DFT results

| Crystal | Symmetry | Functional | Vibrational free energy (50 K) [meV/atom] | Vibrational free energy (100 K) [meV/atom] | Vibrational free energy (200 K) [meV/atom] | Vibrational free energy (298 K) [meV/atom] | Vibrational free energy (600 K) [meV/atom] | Vibrational free energy (1000 K) [meV/atom] |
|---|---|---|---|---|---|---|---|---|
| Ba2YInTe5 | Cmc21, orthorhombic | r2SCAN+rVV10 | 16 | 8 | -24 | -67 | -244 | -540 |
| cubic zirconium tungstate | P213, cubic | r2SCAN meta-GGA | 70 | 67 | 54 | 34 | -64 | -247 |
| Ni2Co3O8 | P-1, triclinic | r2SCAN+U | 80 | 79 | 74 | 63 | -4 | -148 |
| anti-PbCl2-type rubidium telluride | - | r2SCAN+rVV10 | 9 | -3 | -43 | -95 | -300 | -632 |
| USi3 (uranium trisilicide) | Pm-3m, cubic | r2SCAN meta-GGA | 41 | 38 | 24 | 0.0 | -114 | -324 |
| DyCuCd | P-62m, hexagonal | r2SCAN meta-GGA | 19 | 12 | -16 | -55 | -221 | -501 |
| Zn3MnSe4 | P-43m, cubic | r2SCAN meta-GGA | 27 | 23 | 1 | -32 | -175 | -425 |
| RbMnF4 | P21/c, monoclinic | r2SCAN+U | 46 | 42 | 26 | 1 | -117 | -331 |
| BaGd2PdO5 | P4/mbm, tetragonal | r2SCAN meta-GGA | 50 | 47 | 34 | 11 | -98 | -300 |
| delafossite cuprous ferrite | - | r2SCAN+U | 61 | 59 | 48 | 29 | -66 | -248 |
| GaNb3(PO4)6 | R3, rhombohedral | r2SCAN meta-GGA | 94 | 93 | 85 | 72 | 0.0 | -147 |
| VFeSb | F-43m, cubic | r2SCAN meta-GGA | 36 | 33 | 18 | -8 | -129 | -349 |
| SrSO3 (strontium sulfite) | P21/m, monoclinic | r2SCAN meta-GGA | 73 | 71 | 60 | 41 | -51 | -228 |
| YbCo2 | Fd-3m, cubic | r2SCAN meta-GGA | 25 | 20 | -2 | -36 | -184 | -440 |
| Bi12FeO20 | I222 | r2SCAN+U | 48 | 44 | 27 | 2 | -116 | -330 |
| NaMg(SO4)F | C2/c, monoclinic | r2SCAN meta-GGA | 83 | 82 | 73 | 57 | -25 | -185 |
| r-boron nitride | R3m, rhombohedral | r2SCAN+rVV10 | 156 | 156 | 153 | 148 | 110 | 19 |
| Nb5Ge3B | P63/mcm, hexagonal | r2SCAN meta-GGA | 42 | 40 | 27 | 3 | -109 | -317 |
| HfZrO4 | I41md | r2SCAN meta-GGA | 67 | 66 | 56 | 39 | -47 | -218 |
| RhTe6Br3 | R-3c, rhombohedral | r2SCAN+rVV10 | 19 | 12 | -17 | -57 | -226 | -509 |
| Cu3MnSe4 | I-42m | r2SCAN meta-GGA | 26 | 20 | -4 | -40 | -191 | -452 |
| Y6CrSi2S14 | P1, triclinic | r2SCAN meta-GGA | 42 | 40 | 25 | 1 | -113 | -323 |
| BiSbTe | Pnma, orthorhombic | r2SCAN+rVV10 | 14 | 4 | -30 | -76 | -263 | -571 |
| LaY3Se6 | P21/m, monoclinic | r2SCAN+rVV10 | 25 | 20 | -3 | -37 | -185 | -441 |
| CuMg2GaS4 | I-42m, tetragonal | r2SCAN meta-GGA | 43 | 40 | 25 | 1 | -113 | -323 |
| Ca2CoNbO6 | P21/c, monoclinic | r2SCAN+U | 68 | 67 | 60 | 45 | -35 | -197 |
| MgVF6 | P-1 | r2SCAN+U | 59 | 57 | 47 | 28 | -66 | -247 |
| BaGe3 | P63/mmc, hexagonal | r2SCAN meta-GGA | 19 | 12 | -16 | -56 | -222 | -503 |
| high-pressure δ-vanadium(V) oxide | - | r2SCAN meta-GGA | 79 | 79 | 73 | 60 | -11 | -160 |
| Ba3SrRe2O9 | P63/m, hexagonal | r2SCAN meta-GGA | 51 | 48 | 34 | 10 | -101 | -304 |
| CsMgPO4 (cesium magnesium phosphate) | P21/c, monoclinic | r2SCAN meta-GGA | 79 | 76 | 62 | 41 | -56 | -237 |
| γ-NH4I | - | r2SCAN+rVV10 | 229 | 226 | 215 | 199 | 127 | -4 |